First-principles data

formula	space group	functional	result
Hf3Rh2PdGaAl2	Amm2	DFT (r2SCAN)	electrons per atom (filled shells, Hf 5d) 2.9; band centre from the Fermi level (filled shells, Hf 5d) -2.63 eV; electrons per atom (filled shells, Rh 4d) 8.3; band centre from the Fermi level (filled shells, Rh 4d) -3.13 eV; electrons per atom (filled shells, Pd 4d) 9.2; band centre from the Fermi level (filled shells, Pd 4d) -4.12 eV
HfZrMoAu	P4mm	DFT (r2SCAN)	electrons per atom (filled shells, Au 5d) 9.5; band centre from the Fermi level (filled shells, Au 5d) -5.43 eV
LaAg2Zn3	Cmcm	DFT (r2SCAN)	electrons per atom (filled shells, Zn 3d) 10; band centre from the Fermi level (filled shells, Zn 3d) -7.47 eV
K2Li2NpS4	C2/m	DFT (r2SCAN)	electrons per atom (filled shells, K 3p) 6.0; band centre from the valence band top (filled shells, K 3p) -13.67 eV; electrons per atom (filled shells, Np 6d) 2.3; electrons per atom (filled shells, Np 5f) 3.9; band centre from the valence band top (filled shells, Np 5f) -0.90 eV; electrons per atom (filled shells, S 3p) 4.9
Gd6C3Cl5	C2/m	DFT (r2SCAN)	electrons per atom (filled shells, Gd 5d) 1.8; band centre from the Fermi level (filled shells, Gd 5d) -3.20 eV; electrons per atom (filled shells, Gd 4f) 7.1; band centre from the Fermi level (filled shells, Gd 4f) -5.09 eV; electrons per atom (filled shells, C 2p) 3.3; band centre from the Fermi level (filled shells, C 2p) -1.77 eV
CmAtO5	C2/c	DFT (r2SCAN)	electrons per atom (filled shells, Cm 6d) 1.2; band centre from the Fermi level (filled shells, Cm 6d) -2.90 eV; electrons per atom (filled shells, Cm 5f) 7.0; band centre from the Fermi level (filled shells, Cm 5f) -1.03 eV; electrons per atom (filled shells, At 6p) 1.5; band centre from the Fermi level (filled shells, At 6p) -5.84 eV
Sc4RhPd2	R-3m	DFT (r2SCAN)	electrons per atom (filled shells, Sc 3d) 1.7; band centre from the Fermi level (filled shells, Sc 3d) -2.17 eV; electrons per atom (filled shells, Rh 4d) 8.4; band centre from the Fermi level (filled shells, Rh 4d) -2.80 eV; electrons per atom (filled shells, Pd 4d) 9.2; band centre from the Fermi level (filled shells, Pd 4d) -4.02 eV
CrMnIrGa	F-43m	DFT (r2SCAN)	electrons per atom (filled shells, Cr 3d) 5.1; band centre from the Fermi level (filled shells, Cr 3d) -2.46 eV; electrons per atom (filled shells, Mn 3d) 5.5; band centre from the Fermi level (filled shells, Mn 3d) -2.98 eV; electrons per atom (filled shells, Ir 5d) 8.1; band centre from the Fermi level (filled shells, Ir 5d) -3.24 eV
Zn2SiSe4	I-42m	DFT (r2SCAN)	electrons per atom (filled shells, Zn 3d) 10; band centre from the valence band top (filled shells, Zn 3d) -6.32 eV; electrons per atom (filled shells, Si 3p) 2.3; electrons per atom (filled shells, Se 4p) 4.8; band centre from the valence band top (filled shells, Se 4p) -2.31 eV
Ba4AgInSe6	P21/c	r2SCAN+rVV10	electrons per atom (filled shells, Ag 4d) 9.9; band centre from the valence band top (filled shells, Ag 4d) -3.27 eV; electrons per atom (filled shells, Ba 5p) 6.0; band centre from the valence band top (filled shells, Ba 5p) -12.56 eV; electrons per atom (filled shells, In 5s) 1.0; band centre from the valence band top (filled shells, In 5s) -6.46 eV
Li2LaTa2O7	I4/mmm	DFT (r2SCAN)	electrons per atom (filled shells, La 5d) 1.1; band centre from the Fermi level (filled shells, La 5d) -7.10 eV; electrons per atom (filled shells, La 4f) 0.3; band centre from the Fermi level (filled shells, La 4f) -4.43 eV; electrons per atom (filled shells, Ta 5d) 2.5; band centre from the Fermi level (filled shells, Ta 5d) -7.37 eV
TbCu4Al8	I4/mmm	DFT (r2SCAN)	electrons per atom (filled shells, Tb 5d) 2.7; band centre from the Fermi level (filled shells, Tb 5d) -2.86 eV; electrons per atom (filled shells, Cu 3d) 9.7; band centre from the Fermi level (filled shells, Cu 3d) -4.41 eV; electrons per atom (filled shells, Al 3p) 2.3; band centre from the Fermi level (filled shells, Al 3p) -4.44 eV
Y2ScIrGa3Ge2	Amm2	DFT (r2SCAN)	electrons per atom (filled shells, Ge 4p) 3.0; band centre from the Fermi level (filled shells, Ge 4p) -3.26 eV
NaFeSe2	C2/c	DFT (r2SCAN)	electrons per atom (filled shells, Fe 3d) 6.3; band centre from the valence band top (filled shells, Fe 3d) -3.62 eV; electrons per atom (filled shells, Se 4p) 4.9; band centre from the valence band top (filled shells, Se 4p) -2.29 eV
Hf3FeAl3Si2	P-62m	DFT (r2SCAN)	electrons per atom (filled shells, Hf 5d) 3.2; band centre from the Fermi level (filled shells, Hf 5d) -2.94 eV; electrons per atom (filled shells, Fe 3d) 7.1; band centre from the Fermi level (filled shells, Fe 3d) -1.92 eV; electrons per atom (filled shells, Al 3p) 2.3; band centre from the Fermi level (filled shells, Al 3p) -4.28 eV
Na3U2HfN6	C2/m	DFT (r2SCAN)	electrons per atom (filled shells, U 6d) 1.9; band centre from the Fermi level (filled shells, U 6d) -4.08 eV; electrons per atom (filled shells, U 5f) 2.6; band centre from the Fermi level (filled shells, U 5f) -2.25 eV; electrons per atom (filled shells, Hf 5d) 1.9; band centre from the Fermi level (filled shells, Hf 5d) -3.66 eV
BaMn2(P2O7)2	P-1	r2SCAN+U	electrons per atom (filled shells, Ba 5p) 6.0; band centre from the valence band top (filled shells, Ba 5p) -11.00 eV; electrons per atom (filled shells, Mn 3d) 4.8; band centre from the valence band top (filled shells, Mn 3d) -3.50 eV; electrons per atom (filled shells, P 3p) 1.1; band centre from the valence band top (filled shells, P 3p) -5.85 eV
ScMgIr2Ga2	P-3m1	DFT (r2SCAN)	electrons per atom (filled shells, Ga 4p) 2.4; band centre from the Fermi level (filled shells, Ga 4p) -3.80 eV
Fe5(TeO3)6Cl2	P1	r2SCAN+U+rVV10	electrons per atom (filled shells, Fe 3d) 5.7; band centre from the valence band top (filled shells, Fe 3d) -6.45 eV; electrons per atom (filled shells, Te 5s) 1.4; band centre from the valence band top (filled shells, Te 5s) -9.48 eV; electrons per atom (filled shells, Te 5p) 1.9; band centre from the valence band top (filled shells, Te 5p) -5.72 eV
Sr3InCrO6	R-3c	r2SCAN+U	electrons per atom (filled shells, In 5s) 0.6; band centre from the valence band top (filled shells, In 5s) -5.47 eV; electrons per atom (filled shells, In 5p) 0.8; band centre from the valence band top (filled shells, In 5p) -3.45 eV; electrons per atom (filled shells, Cr 3d) 4.1; band centre from the valence band top (filled shells, Cr 3d) -1.92 eV
Sc3Ni2Ga3	P-62m	DFT (r2SCAN)	electrons per atom (filled shells, Sc 3d) 1.9; band centre from the Fermi level (filled shells, Sc 3d) -2.06 eV; electrons per atom (filled shells, Ni 3d) 8.9; band centre from the Fermi level (filled shells, Ni 3d) -2.12 eV; electrons per atom (filled shells, Ga 4s) 1.2; band centre from the Fermi level (filled shells, Ga 4s) -6.52 eV
Eu2AsI	R-3m	r2SCAN+rVV10	electrons per atom (filled shells, Eu 5d) 1.5; electrons per atom (filled shells, Eu 4f) 6.9; band centre from the Fermi level (filled shells, Eu 4f) -0.25 eV; electrons per atom (filled shells, As 4s) 1.4; band centre from the Fermi level (filled shells, As 4s) -10.23 eV; electrons per atom (filled shells, As 4p) 3.9
NbMnRu2	Fm-3m	DFT (r2SCAN)	electrons per atom (filled shells, Nb 4d) 4.1; band centre from the Fermi level (filled shells, Nb 4d) -3.05 eV; electrons per atom (filled shells, Mn 3d) 5.5; band centre from the Fermi level (filled shells, Mn 3d) -2.82 eV; electrons per atom (filled shells, Ru 4d) 7.4; band centre from the Fermi level (filled shells, Ru 4d) -2.63 eV
Tl3LaBr6	P21/c	r2SCAN+rVV10	electrons per atom (filled shells, Tl 6s) 2.0; band centre from the valence band top (filled shells, Tl 6s) -3.27 eV; electrons per atom (filled shells, Tl 6p) 0.8; electrons per atom (filled shells, La 5d) 1.6; electrons per atom (filled shells, La 4f) 0.2; band centre from the valence band top (filled shells, La 4f) -1.08 eV